First-principles data

hybrid DFT (HSE06) predicts that a Cs vacancy (VCs) in Cs2 O2 (#71) (remark: further charges may be stable) has a transition level above valence band (0/-1) of 0.66 eV and a transition level below conduction band (0/-1) of 2.56 eV.
DFT (r2SCAN) gives Pd1 Rh1 Zr4 (#65) a width of hyperbolic range of 0.00 eV and a mean interband ε2 from 800 to 2500 nm of 39.
BEEF-vdW predicts that ordered Si0.5Ge0.25Sn0.25 (#8) has a calculated band gap of 0.00 eV.
DFT (r2SCAN) gives Nb4MnRh5 (P4/mmm) an elastic constant (C11) of 340 GPa, an elastic constant (C12) of 119 GPa, an elastic constant (C13) of 179 GPa, an elastic constant (C33) of 334 GPa, an elastic constant (C44) of 107 GPa and an elastic constant (C66) of 39.0 GPa.
r2SCAN+SOC predicts that Mg3 S4 Te2 Zn3 (#156) has a volume of 24.2 Å³/atom.
r2SCAN+rVV10 gives La2 Mg2 Sb3 (#12) a volume of 29.6 Å³/atom.
hybrid DFT (HSE06) gives a (11-20)-oriented As1 Bi1 K6 surface (#187) (11.9 Å film) a surface ionization energy of 2.62 eV.
r2SCAN+U shifted to the HSE06 gap predicts that Ca2 Fe7 O11 (#12) has a refractive index at long wavelengths of 2.29, an electronic permittivity of 5.23, a refractive index at 589 nm of 2.46, a birefringence at long wavelengths of 0.068, a birefringence at 589 nm of 0.171 and an onset of direct absorption at 1 per μm of 1.78 eV.
r2SCAN+rVV10 predicts that CaCN2(01-12) on top of Ta3N5(001) has a work of separation of 1.35 J/m², a shortest distance across of 2.20 Å and an interface dipole of -1.13 eV.
DFT (r2SCAN) gives Gd3 Lu1 O16 V4 (#21) a mean Bader charge (Gd) of 2.25 e, a mean Bader charge (Lu) of 2.30 e, a mean Bader charge (V) of 2.27 e and a mean Bader charge (O) of -1.13 e.
DFT (r2SCAN) gives MgAu3Ga (Pmmn) a unscreened plasma energy of free electrons of 6.71 eV, a least unscreened plasma energy over polarisations of 5.95 eV, a lowest plasmon of 11.92 eV, a plasmonic quality −ε1/ε2 at 633 nm of 0.66, a sunlight absorbed by an opaque piece of 26 % and a daylight through a 10 nm film of 28 %.
DFT (r2SCAN) predicts that a (150)-oriented La1 Pd1 surface (#63) has a surface energy of 0.96 J/m2.
DFT (PBEsol) predicts that Hg1 Mg1 S3 Zn1 (#44) has a shear modulus (Hill average) of 20.68 GPa, a Young's modulus (Hill average) of 56.08 GPa, a Poisson's ratio (Hill average) of 0.356, a longitudinal speed of sound in a polycrystal of 4.389 km/s and a transverse speed of sound in a polycrystal of 2.078 km/s.
DFT (r2SCAN) gives the (001) surface of ZnBiSb (P41212) a surface ionization energy of 4.34 eV.
DFT (r2SCAN) predicts that stannite CuZn2InS4 (I-42m) has a lattice thermal conductivity in its best direction at 300 K by the Boltzmann equation in r2SCAN of 13.61 W/(m K).
DFT (r2SCAN) gives Co1 F3 K1 (#123) (+1.5% uniaxial strain along [001]) a magnetic moment of 0.00 μB/atom.